Computed values

Compound; Space group; Case; Theory; Remark; Result
monoclinic Sr2SiS4; P21/m, monoclinic; V_{S}, site 4f at 0.01 0.5 0.74; r2SCAN with HSE06 band edges; "further charges may be stable; By its imaginary polar vibration the perfect crystal would distort at 0 K, and these numbers are for the undistorted form"; "(+2/0) defect level above the top of the valence band 1.81 eV; (+2/0) defect level below the bottom of the conduction band 2.16 eV"
orthorhombic CuMgVO4; Cmcm, orthorhombic; Al_{Mg}; HSE; further charges may be stable; "(+1/0) defect level above the top of the valence band 1.60 eV; (+1/0) defect level below the bottom of the conduction band 1.04 eV"
2H-SiC; P63mc; interstitial C; r2SCAN with HSE06 band edges; -; "(−1/−2) defect level above the top of the valence band 2.98 eV; (−1/−2) defect level below the bottom of the conduction band 0.18 eV"
monoclinic silicon diselenide (SiSe2); P21/c, monoclinic; Br_{Se}, site 4e at 0.28 0.03 0.62; r2SCAN+rVV10 with HSE06 band edges; -; "(+1/−1) defect level above the top of the valence band 1.86 eV; (+1/−1) defect level below the bottom of the conduction band 1.23 eV"
HgCd3Te4; P-4m2; F on Te's site, site 2g at 0 0.5 0.13; r2SCAN+rVV10 with HSE06 band edges; -; "(+1/−1) defect level above the top of the valence band 0.77 eV; (+1/−1) defect level below the bottom of the conduction band 0.34 eV"
orthorhombic ZnSiAsP; I212121, orthorhombic; V_{P}; r2SCAN with HSE06 band edges; -; "(+1/0) defect level above the top of the valence band 0.71 eV; (+1/0) defect level below the bottom of the conduction band 1.10 eV; (0/−1) defect level above the top of the valence band 1.06 eV; (0/−1) defect level below the bottom of the conduction band 0.75 eV"
tetragonal Zn2SeS; P-4m2, tetragonal; N_{Se}; r2SCAN with HSE06 band edges; -; "(0/−1) defect level above the top of the valence band 0.10 eV; (0/−1) defect level below the bottom of the conduction band 2.66 eV"
rhombohedral Hf3ZrS8; R-3m, rhombohedral; V_{S}, site 18h at 0.17 0.83 0.09; r2SCAN+rVV10 with HSE06 band edges; further charges may be stable; "(+2/+1) defect level above the top of the valence band 1.62 eV; (+2/+1) defect level below the bottom of the conduction band 0.09 eV; (+1/0) defect level above the top of the valence band 1.68 eV; (+1/0) defect level below the bottom of the conduction band 0.02 eV"
rhombohedral HgIn4As4Se; R3m, rhombohedral; Se_{As}, site 3a at 0 0 0.05; r2SCAN+rVV10 with HSE06 band edges; Its formation energy is below zero at every Fermi level, so either the crystal takes up this defect in bulk, or a competing phase that would limit it isn't listed; "(+1/0) defect level above the top of the valence band 0.30 eV; (+1/0) defect level below the bottom of the conduction band 0.00 eV"
HfSiO4; I41/amd; P on Si's site next to interstitial H; PBE0; "some electrons of P_Si–H_i(-4) may be the host's own; the host may rearrange around P_Si–H_i(-6); some electrons of P_Si–H_i(-6) may be the host's own; P_Si–H_i(-6) may not be converged"; (−4/−6) defect level above the top of the valence band 7.30 eV
tetragonal Ag2BeSnS4; I-4, tetragonal; Al_{Be}; HSE; further charges may be stable; "(+1/0) defect level above the top of the valence band 2.04 eV; (+1/0) defect level below the bottom of the conduction band 0.03 eV"
o-hafnium oxide; Pca21, orthorhombic; Bi_{Hf}; DD-RSH-CAM; further charges may be stable; "(+1/−1) defect level above the top of the valence band 2.46 eV; (+1/−1) defect level below the bottom of the conduction band 4.72 eV"
monoclinic KBaYSi2O7; P21/c, monoclinic; Mg_{Y}; r2SCAN with HSE06 band edges; further charges may be stable; "(0/−1) defect level above the top of the valence band 1.80 eV; (0/−1) defect level below the bottom of the conduction band 4.69 eV"
rhombohedral CaSi(BO3)2; R-3, rhombohedral; N_{O}; r2SCAN with HSE06 band edges; -; "(+1/0) defect level above the top of the valence band 1.43 eV; (+1/0) defect level below the bottom of the conduction band 6.42 eV; (0/−1) defect level above the top of the valence band 3.54 eV; (0/−1) defect level below the bottom of the conduction band 4.31 eV"
NaPbB5O9; P21/c; N on O's site, site 4e at 0.43 0.63 0.73; r2SCAN with HSE06 band edges; -; "(+3/+2) defect level above the top of the valence band 0.32 eV; (+3/+2) defect level below the bottom of the conduction band 5.63 eV; (+2/+1) defect level above the top of the valence band 0.82 eV; (+2/+1) defect level below the bottom of the conduction band 5.13 eV; (+1/0) defect level above the top of the valence band 0.92 eV; (+1/0) defect level below the bottom of the conduction band 5.03 eV"
orthorhombic silver copper sulfide (AgCuS); Pnma, orthorhombic; Co_{Cu}; r2SCAN with HSE06 band edges; -; "(+1/0) defect level above the top of the valence band 0.42 eV; (+1/0) defect level below the bottom of the conduction band 0.80 eV"
hexagonal La3CuGeS7; P63, hexagonal; Cu_{La}; HSE; further charges may be stable; "(−1/−2) defect level above the top of the valence band 1.04 eV; (−1/−2) defect level below the bottom of the conduction band 1.66 eV"
orthorhombic Nb2O2(SO4)3; Pna21, orthorhombic; C_{O}, site 4a at 0.21 0.47 0.04; HSE; -; "(+2/+1) defect level above the top of the valence band 1.83 eV; (+2/+1) defect level below the bottom of the conduction band 2.92 eV; (+1/0) defect level above the top of the valence band 3.36 eV; (+1/0) defect level below the bottom of the conduction band 1.39 eV; (0/−1) defect level above the top of the valence band 4.04 eV; (0/−1) defect level below the bottom of the conduction band 0.71 eV"
β-Ga2O3; C2/m; Fe on Ga's site next to S on O's site; PBE0; Fe_Ga–S_O(+4) may not be converged; (+4/+2) defect level above the top of the valence band 1.56 eV
NaCl-type strontium oxide; -; Fe_{Sr}; r2SCAN with HSE06 band edges; -; (0/−1) defect level above the top of the valence band 4.33 eV
orthorhombic ScInS3; Cmc21, orthorhombic; V_{S}, site 4a at 0 0.27 0.27; DD-RSH-CAM; further charges may be stable; "(+2/0) defect level above the top of the valence band 1.67 eV; (+2/0) defect level below the bottom of the conduction band 1.54 eV"
wurtzite-stannite Cu2MgSiS4; -; N_{S}, site 2a at 0 0.7 0.34; HSE; further charges may be stable; "(0/−1) defect level above the top of the valence band 0.66 eV; (0/−1) defect level below the bottom of the conduction band 2.40 eV"
CaAcAgTe3; P21/m; F on Te's site, site 2e at 0.57 0.25 0.34; r2SCAN+rVV10 with HSE06 band edges; -; "(+1/0) defect level above the top of the valence band 1.45 eV; (+1/0) defect level below the bottom of the conduction band 0.03 eV"
rhombohedral double perovskite Ba2BiSbO6; -; Sn_{Bi}; HSE; -; "(+1/−1) defect level above the top of the valence band 2.14 eV; (+1/−1) defect level below the bottom of the conduction band 0.73 eV"